## La2RuRh3P4 (P-4m2)
r²SCAN results
electrons per atom (filled shells, La 5d): 2.3
band centre from the Fermi level (filled shells, La 5d): -3.14 eV
electrons per atom (filled shells, La 4f): 0.2
band centre from the Fermi level (filled shells, La 4f): -2.24 eV
electrons per atom (filled shells, Ru 4d): 7.4
band centre from the Fermi level (filled shells, Ru 4d): -2.78 eV

## orthorhombic Ta<sub>3</sub>N<sub>5</sub>, +1.5% uniaxial strain along [100]
r²SCAN results
theoretical band gap: 1.51 eV

## Sr<sub>2</sub>Pd<sub>5</sub>Cu<sub>2</sub>Bi (P4/mbm, tetragonal)
r²SCAN results
states at the Fermi level: 0.20 per eV per atom

## La5IrGe2 (Pnma)
r²SCAN results
net spin moment (with spin-orbit coupling): 0.22 μB per formula unit

## Rh<sub>2</sub>Sn on top of AlGaN<sub>2</sub>(0001)
r²SCAN results
interface energy: 1.78 J/m²

## AsPO<sub>5</sub> (P2<sub>1</sub>2<sub>1</sub>2<sub>1</sub>, orthorhombic)
r²SCAN results
electron Frohlich coupling: 1.84
electron polaron binding: 164 meV
electron polaron mass: 0.74 m_e
hole Frohlich coupling: 7.22
mean longitudinal polar phonon: 87 meV

## Zr4FeCo (I422)
MN12-L results
density of states within about 0.4 eV of the Fermi level: 0.915 states/eV per atom

## ZrAsO<sub>4</sub> (Cm, monoclinic)
r²SCAN results
largest Pockels coefficient: 4.50 pm/V
largest n3r: 30.7 pm/V
largest n3r over the permittivity along the field: 3.25 pm/V

## CsK2Ho(PO4)2 (P-3m1), holes
r²SCAN + spin-orbit coupling results
remark: The holes are so heavy that they may hop rather than move in bands, which the calculation assumes
Seebeck coefficient at 600 K (doping 1e+18 per cm³): 843 μV/K
Seebeck coefficient at 600 K (doping 1e+19 per cm³): 645 μV/K
Seebeck coefficient at 600 K (doping 1e+20 per cm³): 446 μV/K
Seebeck coefficient at 600 K (doping 1e+21 per cm³): 247 μV/K

## Cu<sub>2</sub>Pb<sub>3</sub>GeAs<sub>6</sub> (P1, triclinic)
MACE-MPA-0 (machine-learned potential) results
volume: 26.8 Å³ per atom

## Ga<sub>2</sub>SiS (I-42d, tetragonal), at 300 K
r²SCAN results
lattice thermal conductivity: 13 W/(m K)
isotopically pure lattice thermal conductivity: 13 W/(m K)
lattice thermal conductivity in 100 nm grains: 5.5 W/(m K)
lattice thermal diffusivity: 7.6 mm²/s
isochoric heat capacity: 1.72 MJ/(m³ K)
heat capacity weighted anharmonic linewidth percent of frequency: 1.5

## Ba2Zn2Bi2O (P63/mmc), at 300 K
r²SCAN+rVV10 results
cubic forces at classical thermal displacements percent of harmonic: 22
four phonon percent of heat carrying phonons scattering: 8
tunnelling percent of conductivity: 5

## Tl2Au4S3 (Pmmn)
HSE06 results
theoretical band gap: 1.68 eV
experiment: Tl2Au4S3 (phase not stated): band gap 1.63 eV (direct)

## BaB<sub>2</sub>O<sub>4</sub> (R3c, rhombohedral)
r²SCAN results
theoretical least direct gap: 5.54 eV

## ZnGeSe<sub>2</sub> (P3m1, trigonal)
HSE06 + spin-orbit coupling results
undoped carriers of each sign (900 K): 5.6e+15 per cm³

## C<sub>6</sub>H<sub>10</sub>Cl<sub>2</sub>CuN<sub>14</sub> (P2<sub>1</sub>/c, monoclinic)
HSE06 results
theoretical band gap: 3.05 eV

## Y<sub>3</sub>Pd<sub>2</sub>Zn<sub>7</sub> (R-3m, rhombohedral)
r²SCAN results
nearest neighbours (Pd–Zn): 2.61 Å
nearest neighbours (Zn–Zn): 2.65 Å
nearest neighbours (Y–Pd): 3.08 Å
nearest neighbours (Y–Zn): 3.11 Å

## Ba2P3 (P21/c)
r²SCAN+rVV10 results
hole mass (at 4° from [10−1]): 1.2 m_e
hole mass (at 28° from the normal to the bc plane): 1.5 m_e
hole mass (along b): 2.2 m_e

## Fm-3m LiCl(100) on P42/ncm AuBr(001)
r²SCAN+rVV10 results
work of separation: 0.166 J/m²
shortest distance across: 3.35 Å
interface dipole: 0.0614 eV

## Sc8AgTe3 (Pm)
r²SCAN results
electrons per atom (filled shells, Sc 3d): 1.9
band centre from the Fermi level (filled shells, Sc 3d): -1.38 eV
electrons per atom (filled shells, Ag 4d): 9.7
band centre from the Fermi level (filled shells, Ag 4d): -5.45 eV
electrons per atom (filled shells, Te 5s): 1.7
band centre from the Fermi level (filled shells, Te 5s): -12.66 eV

## tetradymite Bi<sub>2</sub>Te<sub>2</sub>S
HSE06+D3(BJ) results
remark: without LO-TO splitting
highest zone-center phonon frequency: 208 cm⁻¹

## CaIrZnGe (R3m, rhombohedral), 193Ir Mössbauer effect
r²SCAN results
isomer shift against Ir metal (Ir): 0.52 mm/s

## BeZnTe2 (Cm), (010) surface, 4.1 Å film
r²SCAN results
surface ionization energy: 5.74 eV

## Cu<sub>2</sub>BS<sub>3</sub> (Cmc2<sub>1</sub>, orthorhombic)
r²SCAN results
net magnetic moment: 0.00 μB per atom